Simulation summary

DFT (r2SCAN) predicts that LaRhPd4 in Cmmm has a Vzz(La) of 9.78 ×10²¹ V/m², a lanthanum electric field gradient (EFG) asymmetry parameter of 0.16, an abs(CQ) for La of 48.7 MHz, a max. NQR freq. (La) of 10.4 MHz, a Vzz(Rh) of -0.64 ×10²¹ V/m² and a rhodium electric field gradient (EFG) asymmetry parameter of 0.22.
DFT (r2SCAN) predicts that W2Ni6Ru in C2/m has a W-5d N(EF) per eV per W atom of 0.67, a Ni-3d N(EF) per eV per Ni atom of 0.70 and a Ru-4d N(EF) per eV per Ru atom of 0.62.
DFT (r2SCAN) predicts that Zr3CoNiAuAl3 in P-6 (remark: metallic, and in good metals electrons carry most of the heat) has a Pugh's ratio B/G of 1.84, a speed of sound (longitudinal) of 5.74 km/s, a transverse sound velocity of 3.22 km/s, a mean acoustic wave velocity of 3.59 km/s, a Debye temperature θD of 418 K and a minimum lattice thermal conductivity of 1.0 W/m-K.
hybrid DFT (HSE06) gives N_O in powellite (calcium molybdate) (remark: further charges may be stable) a luminescence band width at 300 K for capture of an electron by the defect with charge 0 of 0.75 eV.
hybrid DFT (HSE06) gives Li2Ni3(P2O7)2 in P2_1/c a theoretical energy gap of 5.6 eV.
DFT (r2SCAN) gives Sr2Bi2O5 in Pnma a F_vib including zero-point energy at 50 K of 47 meV atom⁻¹, a F_vib including zero-point energy at 100 K of 43 meV atom⁻¹, a F_vib including zero-point energy at 200 K of 27 meV atom⁻¹, a F_vib including zero-point energy at 298 K of 1 meV atom⁻¹, a F_vib including zero-point energy at 600 K of -116 meV atom⁻¹ and a F_vib including zero-point energy at 1000 K of -329 meV atom⁻¹.
r²SCAN+rVV10 predicts that NaTlUS3 in P21/m has an average volume of sodium atoms by Bader partitioning of 9.8 Å^3, an average volume of thallium atoms by Bader partitioning of 29.0 Å^3, an average volume of uranium atoms by Bader partitioning of 19.9 Å^3 and an average volume of sulfur atoms by Bader partitioning of 30.6 Å^3.
DFT-PBEsol predicts that RaSr2S3 in P-3m1 has an average electron effective mass of 0.42 mₑ.